We ran r²SCAN+rVV10 on chromium (110) on a layered boron nitride-structured boron nitride (0001) substrate (remark: this method failed its lab check) and found that its work of separation is 0.29 J m-2, its adhesion work (no more than twice the surface energy of the metal) is 0.29 J m-2 and its θc is 155 deg.